Computed values

Q: What does r2SCAN+rVV10 give for monolayer WSe2 on Ir(100)?
A: The unrelaxed W_sep is 1.182 J m⁻², the height of the monolayer above the substrate surface is 2.463 angstrom, the contact work function is 5.751 eV and the vacuum level (VL) shift due to the added sheet is -1.283 eV.

Q: What does r²SCAN give for BaZnSbF7 [P2_1/c, No. 14]?
A: The energy above the convex hull is 54 meV per atom, the atomization energy per atom is 4.24 eV per atom, the density is 5.18 g cm⁻³ and the energy of formation including the spin-orbit interaction is -3.011 eV per atom.

Task: estimate the r²SCAN result for CaAuAl [P4/nmm, No. 129].
Answer: dNN(Au–Al) 2.61 angstrom and dNN(Ca–Au) 3.15 angstrom

Task: estimate the r2SCAN+rVV10 result for KNa2Sb [Fm-3m, No. 225] (at a temperature of 300 K).
Answer: κph 1.5 W/(m K), lattice contribution to thermal conductivity in the isotopically pure limit 1.5 W/(m K), κph with boundary scattering for 100 nm grains 1.3 W/(m K), lattice thermal diffusivity 1.0 mm²/s, heat capacity at constant volume (Cv) 1.43 MJ/(m³ K) and anharmonic phonon line width in % of frequency (heat-capacity-weighted average) 4.6

Task: estimate the r²SCAN result for SrAg2GeS4 [I222, No. 23].
Answer: electron polaron coupling constant α 1.15, electron polaron binding energy 27 meV, electron-polaron mass m_pol 0.33 m_0, Fröhlich polaron coupling constant for holes 1.49, stabilisation energy of the hole polaron 35 meV and m* (hole polaron) 0.59 m_0

Task: estimate the r²SCAN result for LaScGa [Cmcm, No. 63].
Answer: 5d-projected electron count per La site in the occupied bands 2.1, occupied La 5d band centre relative to EF -1.14 eV, 4f-projected electron count per La site in the occupied bands 0.1, occupied La 4f band centre relative to EF -0.76 eV, 3d-projected electron count per Sc site in the occupied bands 1.7 and occupied Sc 3d band centre relative to EF -0.96 eV

Q: What does r²SCAN give for Nb4Mn2In5 [P2/m]?
A: The C44 is 69.5 GPa, the C55 is 54.0 GPa, the C66 is 71.6 GPa, the C15 is -16.7 GPa, the C25 is 9.3 GPa and the C35 is 10.7 GPa.

Task: estimate the r²SCAN result for SrCa3Sn4O12 [Pm, No. 6] (remark: signs depend on the cell's orientation).
Answer: clamped-ion electro-optic coefficient r11 -0.08 pm/V, clamped-ion electro-optic coefficient r62 0.01 pm/V, clamped-ion electro-optic coefficient r51 0.05 pm/V, clamped-ion electro-optic coefficient r42 0.09 pm/V, clamped-ion electro-optic coefficient r31 0.01 pm/V and clamped-ion electro-optic coefficient r53 0.01 pm/V

Task: estimate the r2SCAN+rVV10 result for NpOCl3 [P4_2/mnm, No. 136].
Answer: dNN(Np–O) 2.03 angstrom and dNN(Np–Cl) 2.47 angstrom

Q: What does r2SCAN+rVV10 give for C12H20S6 [I41/a]?
A: The energy separation ΔE to the next valence band is 0.00 eV.

Task: estimate the r²SCAN result for Sn substituting for Ga in Ba5InGa2 [Fmmm] (1 in 8).
Answer: a 12.48 angstrom, lattice constant b 12.54 angstrom, length of lattice vector c 17.45 angstrom, average distance from the dopant site to its nearest neighbor 2.814 angstrom and relative change in volume per atom 0.739 %

Q: What does r²SCAN give for Th7Ru3 [P6_3mc, No. 186]?
A: The CIELAB lightness L* is 85, the a* coordinate in CIELAB color space is 0.00, the b* is 5 and the CIELAB chroma C* is 5.

Q: What does HSE06 with spin–orbit coupling give for La2OTe2 [Ibam, No. 72]?
A: The σ/τ (undoped, 300 K) is 1.2e-05 ×10¹⁸ per Ω m s, the σ/τ (undoped, 600 K) is 0.0092 ×10¹⁸ per Ω m s and the σ/τ (undoped, 900 K) is 0.11 ×10¹⁸ per Ω m s.

Q: What does r²SCAN give for LaMgCoGa2 [P4/mmm, No. 123]?
A: The CIELAB lightness L* is 76, the a* coordinate in CIELAB color space is 0.00, the b* is 1 and the CIELAB chroma C* is 1.

Task: estimate the HSE result for the F–H complex (F_O–H_i) in ZrSiO4 [I4_1/amd, No. 141] (remark: the host may rearrange around F_O(-1)).
Answer: pairing energy (energy cost of separating the pair) for F_O′ + H_i′ ⇌ (F_O–H_i)′′ -0.07 eV

Task: estimate the GW (G₀W₀@r2SCAN) result for CsKAg4Te2Se [C2/m] (start: r²SCAN).
Answer: calculated bandgap 0.69 eV